r²SCAN + spin-orbit coupling run on delafossite CuYO2 [R-3m], electrons in the conduction band finished: Seebeck coefficient (1e+18 cm⁻³ doping, 900 K) = -716 μV K⁻¹, Seebeck coefficient (1e+19 cm⁻³ doping, 900 K) = -518 μV K⁻¹, Seebeck coefficient (1e+20 cm⁻³ doping, 900 K) = -323 μV K⁻¹, Seebeck coefficient (1e+21 cm⁻³ doping, 900 K) = -150 μV K⁻¹
r²SCAN + spin-orbit coupling run on V2ZrBaO8 [P-3m1], electrons in the conduction band finished: Seebeck coefficient (1e+18 cm⁻³ doping, 900 K) = -745 μV K⁻¹, Seebeck coefficient (1e+19 cm⁻³ doping, 900 K) = -547 μV K⁻¹, Seebeck coefficient (1e+20 cm⁻³ doping, 900 K) = -350 μV K⁻¹, Seebeck coefficient (1e+21 cm⁻³ doping, 900 K) = -164 μV K⁻¹
r²SCAN + spin-orbit coupling run on TiPb4O6 [Cc], valence-band holes finished: Seebeck coefficient (1e+18 cm⁻³ doping, 900 K) = 757 μV K⁻¹, Seebeck coefficient (1e+19 cm⁻³ doping, 900 K) = 558 μV K⁻¹, Seebeck coefficient (1e+20 cm⁻³ doping, 900 K) = 360 μV K⁻¹, Seebeck coefficient (1e+21 cm⁻³ doping, 900 K) = 160 μV K⁻¹
r²SCAN + spin-orbit coupling run on ordered HgTe0.75S0.25 [P-4m2], valence-band holes (remark: The undoped crystal's own electrons and holes change the coefficient by 10 μV/K or more up to 10¹⁹ per cm³ at 300 K, up to 10²⁰ at 600 K and up to 10²⁰ at 900 K, and the second set's often at heavier doping and lower temperature too. Those values, of which some even have their sign reversed, hang on the gap, and on giving electrons and holes the same relaxation time. r2SCAN usually makes a gap too narrow) finished: Seebeck coefficient (1e+18 cm⁻³ doping, 900 K) = -56 μV K⁻¹, Seebeck coefficient (1e+19 cm⁻³ doping, 900 K) = -29 μV K⁻¹, Seebeck coefficient (1e+20 cm⁻³ doping, 900 K) = 140 μV K⁻¹, Seebeck coefficient (1e+21 cm⁻³ doping, 900 K) = 90 μV K⁻¹